Simulation summary

a-Si0.94Al0.06O1.609N0.24 was studied in r²SCAN+rVV10 (remark: a learned potential made the glass), where its harmonic cV at 500 K equals 0.970 kJ/(kg K) and its harmonic cV at 600 K equals 1.04 kJ/(kg K).

Within r²SCAN+rVV10, amorphous 76.5SiO2·19.1Al2O3·4.3B2O3 (remark: a learned potential made the glass) is found to have a harmonic cV at 100 K of 0.268 kJ/(kg K), a harmonic cV at 150 K of 0.422 kJ/(kg K), a harmonic cV at 200 K of 0.554 kJ/(kg K), a harmonic cV at 250 K of 0.665 kJ/(kg K), a harmonic cV at 300 K of 0.758 kJ/(kg K) and a harmonic cV at 400 K of 0.899 kJ/(kg K).

Within r²SCAN+rVV10, amorphous 49.3In2O3·41.8HfO2·9ZnO (remark: a learned potential made the glass) is found to have a harmonic cV at 100 K of 0.150 kJ/(kg K), a harmonic cV at 150 K of 0.216 kJ/(kg K), a harmonic cV at 200 K of 0.267 kJ/(kg K), a harmonic cV at 250 K of 0.304 kJ/(kg K), a harmonic cV at 300 K of 0.330 kJ/(kg K) and a harmonic cV at 400 K of 0.362 kJ/(kg K).

W58Ta15B27 amorphous alloy was studied in r2SCAN (remark: a learned potential made the glass), where its harmonic cV at 100 K equals 0.0975 kJ/(kg K), its harmonic cV at 150 K equals 0.123 kJ/(kg K), its harmonic cV at 200 K equals 0.138 kJ/(kg K), its harmonic cV at 250 K equals 0.149 kJ/(kg K), its harmonic cV at 300 K equals 0.157 kJ/(kg K) and its harmonic cV at 400 K equals 0.166 kJ/(kg K).

Within r²SCAN+rVV10, a-Hf0.95Si0.05O0.8N0.8 (remark: a learned potential made the glass) is found to have a harmonic cV at 100 K of 0.108 kJ/(kg K), a harmonic cV at 150 K of 0.157 kJ/(kg K), a harmonic cV at 200 K of 0.196 kJ/(kg K), a harmonic cV at 250 K of 0.226 kJ/(kg K), a harmonic cV at 300 K of 0.248 kJ/(kg K) and a harmonic cV at 400 K of 0.278 kJ/(kg K).

Within r2SCAN, Zr52.5Cu17.9Ni14.6Al10Ti5 amorphous alloy (remark: a learned potential made the glass) is found to have a harmonic cV at 500 K of 0.335 kJ/(kg K) and a harmonic cV at 600 K of 0.337 kJ/(kg K).

amorphous 69.6SnO2·24.2In2O3·6.2SiO2 was studied in r²SCAN+rVV10 (remark: a learned potential made the glass), where its harmonic cV at 500 K equals 0.441 kJ/(kg K) and its harmonic cV at 600 K equals 0.456 kJ/(kg K).

amorphous 47.1In2O3·52.9SnO2 was studied in r²SCAN+rVV10 (remark: a learned potential made the glass), where its harmonic cV at 100 K equals 0.161 kJ/(kg K), its harmonic cV at 150 K equals 0.235 kJ/(kg K), its harmonic cV at 200 K equals 0.292 kJ/(kg K), its harmonic cV at 250 K equals 0.334 kJ/(kg K), its harmonic cV at 300 K equals 0.364 kJ/(kg K) and its harmonic cV at 400 K equals 0.401 kJ/(kg K).

Within r²SCAN+rVV10, a-Ga30As21Se49 (remark: a learned potential made the glass) is found to have a harmonic cV at 500 K of 0.324 kJ/(kg K) and a harmonic cV at 600 K of 0.326 kJ/(kg K).

amorphous 64Al2O3·25P2O5·11B2O3 was studied in r²SCAN+rVV10 (remark: a learned potential made the glass), where its harmonic cV at 500 K equals 1.00 kJ/(kg K) and its harmonic cV at 600 K equals 1.07 kJ/(kg K).

amorphous 70.9Al2O3·10.9P2O5·18.2SiO2 was studied in r²SCAN+rVV10 (remark: a learned potential made the glass), where its harmonic cV at 500 K equals 0.997 kJ/(kg K) and its harmonic cV at 600 K equals 1.06 kJ/(kg K).

Within r²SCAN+rVV10, a-Ge14As8Se78 (remark: a learned potential made the glass) is found to have a harmonic cV at 100 K of 0.221 kJ/(kg K), a harmonic cV at 150 K of 0.264 kJ/(kg K), a harmonic cV at 200 K of 0.285 kJ/(kg K), a harmonic cV at 250 K of 0.297 kJ/(kg K), a harmonic cV at 300 K of 0.304 kJ/(kg K) and a harmonic cV at 400 K of 0.311 kJ/(kg K).